Calculated properties

Within LDA+U, MgZnO2 (space group P3m1, no. 156) (+1% biaxial strain in the (0001) plane) is found to have an energy difference ΔE with respect to the unstrained lattice of 1.121 meV per atom and an average in-plane stress (σ_xx + σ_yy)/2 (tensile > 0) of 1.860 GPa.

Cu2AlBS4 (space group Pmn21, no. 31) was studied in GGA-PBE, where its ΔH_f equals -0.56 eV per atom.

Within PBE+D3(BJ), a 2D sheet of GaSbTe3 (space group R3m, no. 160) (2 layers) is found to have a cleavage energy E_cl of 0.53 J/m2.

ThCu2P2 (space group P-3m1, no. 164) was studied in a constant relaxation time in r2SCAN with spin-orbit coupling, where its undoped Seebeck coefficient at 600 K equals -70 μV/K, its n-type Seebeck coefficient S (CRTA, n = 10²¹ cm⁻³, T = 600 K) equals -58 μV/K and its S (p-type, 10²¹ cm⁻³, 600 K, constant τ) equals 104 μV/K.

TlYSe2 (space group I4/mcm, no. 140) was studied in vdW-DF2, where its atomic volume equals 33.7 A^3/atom.

Within LDA, Bi2Te (space group P-3m1, no. 164) is found to have a magnetization M of 0.00 Bohr magnetons per atom.

TbCuO2 (space group R-3m, no. 166) was studied in r²SCAN (remark: 4f moments left out), where its magnetization M equals 0.00 Bohr magnetons per atom.

α-BeSO4 (+2.4% biaxial strain in the (001) plane, other dimensions held) was studied in LDA, where its CBM effective mass equals 0.62 mₑ.